Simulation summary

r²SCAN gives Co4 Fe3 Ir1 (P4/mmm) a calculated SOC-corrected band gap of 0.00 eV. r²SCAN gives Pd4GaBi (Pmna) a magnitude of e²qQ/h at the Bi site of 359 MHz and a frequency of the uppermost Bi NQR line of 57.8 MHz. GW (G₀W₀@r2SCAN) gives Ag2 Ga1 In1 Se2 Te2 (C2) a spectral weight of the quasiparticle peak at the VBM of 0.74 and a Z factor at the conduction band edge of 0.77. r²SCAN gives Eu1 Ni2 Sb2 (I4/mmm) a Eu-site V_zz of -2.44 ×10²¹ V/m², a quadrupole asymmetry parameter for europium of 0.00, a magnitude of e²qQ/h at the Eu site of 53.2 MHz, a frequency of the uppermost Eu NQR line of 16.0 MHz, a Ni-site V_zz of 0.60 ×10²¹ V/m² and a quadrupole asymmetry parameter for nickel of 0.00. r²SCAN gives Mg1 O5 Rh1 Sr2 (Cmc2₁) a net magnetization of 0.11 Bohr magnetons per atom. r²SCAN predicts that the (10-10) surface of Li8SiO6 (P63cm) (ending in Li over LiO, from the bulk band edges) has a surface ionization energy of 4.91 eV. r2SCAN+rVV10 gives the (0001) surface plane of C3 Cr2 Nb2 (R3̄m) (no spin) a surface energy per unit area of 2.48 J/m^2. r²SCAN predicts that Ca2 Fe1 Ga4 Ir3 (P4̄m2) has a Fe-projected spin moment magnitude from a calculation with spin-orbit coupling of 2.79 μ_B and a total m_s (with SOC) of 2.38 μB per formula unit. HSE06 predicts that Pu3 Rb4 Se8 Zr1 (R3̄m) has a calculated electronic band gap of 0.06 eV. HSE06 gives Li4Co5SnO12 (C2/m) a calculated electronic band gap of 2.81 eV. r²SCAN gives Hf2 Li1 N3 (C2/m) an average volume per atom of 11.3 Å³/atom. r2SCAN+rVV10 predicts that Cs2 S10 Sb2 Sn3 (P2₁/c) (at 300 K) has a lattice thermal conductivity along the a axis of 0.52 W/m-K, a b-axis lattice thermal conductivity of 0.47 W/m-K and a LTC along the c-axis of 0.77 W/m-K. r2SCAN+rVV10 gives Gd4Sb3 (I-43d) a stiffness coefficient c11 of 136 GPa, a stiffness coefficient c12 of 36.1 GPa and a stiffness coefficient c44 of 30.7 GPa. HSE06 with spin–orbit coupling predicts that electrons as charge carriers in Al1 Co1 Mn1 Ta1 (F4̄3m) has a thermopower S with 1e+18 carriers/cm³ at 300 K of -622 uV/K, a thermopower S with 1e+19 carriers/cm³ at 300 K of -425 uV/K, a thermopower S with 1e+20 carriers/cm³ at 300 K of -240 uV/K and a thermopower S with 1e+21 carriers/cm³ at 300 K of -121 uV/K. r2SCAN+D3(BJ) gives C1 S2 (Cmce) (at 1.5 GPa) a volumetric mass density of 1.885 g/cc, a mean distance to the closest neighbouring atom of 1.551 angstrom and a shortest interatomic distance involving C of 1.551 angstrom. When C1 S2 (Cmce) at ambient pressure is measured, the density is 1.554 g/cm³. MACE-MPA-0 (machine-learned potential) predicts that LaYAu4 (P4/mmm) (remark: without LO-TO splitting) has a highest optical phonon frequency at Γ of 146 1/cm. r2SCAN with spin–orbit coupling gives Co3 In1 S2 Sn1 (R3̄m) (remark: The undoped crystal's own electrons and holes change the coefficient by 10 μV/K or more up to 10¹⁹ per cm³ at 300 K, up to 10²⁰ at 600 K and up to 10²¹ at 900 K, and the second set's often at heavier doping and lower temperature too. Those values hang on the gap, and on giving electrons and holes the same relaxation time. r2SCAN usually makes a gap too narrow. HSE06 gives these bands a gap of 0.62 eV) an intrinsic electrical conductivity divided by the relaxation time at 300 K of 0.080 ×10¹⁸ per Ω m s, an intrinsic electrical conductivity divided by the relaxation time at 600 K of 2.2 ×10¹⁸ per Ω m s and an intrinsic electrical conductivity divided by the relaxation time at 900 K of 7.2 ×10¹⁸ per Ω m s. r²SCAN predicts that La3 Mg4 (I4/mmm) has a G of 20.4 GPa, an elastic modulus of 50.2 GPa, a Poisson's ratio (μ) of 0.23, a volumetric mass density of 4.15 g/cc, a bulk modulus of elasticity of 31.3 GPa and an A^U of 1.1. r2SCAN with HSE06 band edges predicts that a Sb dopant on a Ge site (Sb(Ge)) in wurtzite-stannite Cu₂CdGeS₄ (Pmn2₁) has an emission linewidth at 300 K for hole capture by the 0 charge state of 0.30 eV. r²SCAN predicts that melt-quenched amorphous (HfO₂)₀.₈₂₇(BaO)₀.₁₂₆(Al₂O₃)₀.₀₄₇ (remark: a learned potential made the glass) has a static dielectric constant of 17.148. r²SCAN gives Al5 Ce1 Cu2 (Immm) an average volume per atom of 17.2 Å³/atom. r²SCAN gives Al1 Mg1 Zn2 (P4/mmm) a reflectivity (450 nm) of 85 %, a reflectivity (550 nm) of 85 %, a reflectivity (633 nm) of 82 % and a reflectivity (650 nm) of 81 %. r²SCAN gives the (110) surface plane of Os1 Ru1 Te4 (P2/m) (12.8 Å film) a surface ionization energy of 4.72 eV. r²SCAN gives Au1 Ge1 Pd2 Sr1 (P4/nmm) a small-sphere absorption in water over the 400–700 nm range of 21 μm²/μm³ and a small-sphere absorption in water over the 700–1350 nm range of 5.6 μm²/μm³.